First-principles data

We ran r²SCAN on BGdO4Sr (space group Pnma) and found that its minimum B–O interatomic distance is 1.38 angstrom, its minimum Gd–O interatomic distance is 2.25 angstrom and its minimum Sr–O interatomic distance is 2.38 angstrom.
When La3S6Sc (space group R-3) is calculated with r2SCAN+rVV10, the minimum Sc–S interatomic distance is 2.57 angstrom and the minimum La–S interatomic distance is 2.85 angstrom.
We ran r²SCAN on PdIr2S4 (space group Pnma) and found that its minimum Pd–S interatomic distance is 2.22 angstrom and its minimum Ir–S interatomic distance is 2.32 angstrom.
When GaRh2Se4 (space group Fd-3m) is calculated with r²SCAN, the minimum Rh–Se interatomic distance is 2.51 angstrom and the minimum Ga–Se interatomic distance is 2.56 angstrom.
We ran r²SCAN on FeHf3Sc3Te2 (space group Amm2) and found that its minimum Hf–Fe interatomic distance is 2.56 angstrom, its minimum Sc–Fe interatomic distance is 2.92 angstrom and its minimum Sc–Te interatomic distance is 3.00 angstrom.
When CrH6K2Na (space group Fm-3m) is calculated with r²SCAN, the minimum Cr–H interatomic distance is 1.75 angstrom, the minimum Na–H interatomic distance is 2.30 angstrom and the minimum K–H interatomic distance is 2.88 angstrom.
When Ce2Zn17 (space group P63/mmc) is calculated with r²SCAN, the nearest-neighbour Zn–Zn distance is 2.54 angstrom and the minimum Ce–Zn interatomic distance is 3.08 angstrom.
We ran r²SCAN on Ac2ReO6 (space group P21/c) and found that its minimum Re–O interatomic distance is 1.88 angstrom and its minimum Ac–O interatomic distance is 2.48 angstrom.
When CuGa3Sr3 (space group C2/m) is calculated with r²SCAN, the minimum Cu–Ga interatomic distance is 2.51 angstrom, the nearest-neighbour Ga–Ga distance is 2.77 angstrom, the minimum Sr–Ga interatomic distance is 3.25 angstrom and the minimum Sr–Cu interatomic distance is 3.27 angstrom.
When Ga3Ti (space group I4/mmm) is calculated with r²SCAN, the nearest-neighbour Ga–Ga distance is 2.70 angstrom and the minimum Ti–Ga interatomic distance is 2.70 angstrom.
We ran r2SCAN+rVV10 on Ba4NPd (space group C2/m) and found that its minimum Ba–N interatomic distance is 2.70 angstrom and its minimum Ba–Pd interatomic distance is 3.02 angstrom.
When SrZn2Sb2 (space group Pnma) is calculated with r2SCAN+rVV10, the minimum Zn–Sb interatomic distance is 2.62 angstrom and the minimum Sr–Sb interatomic distance is 3.38 angstrom.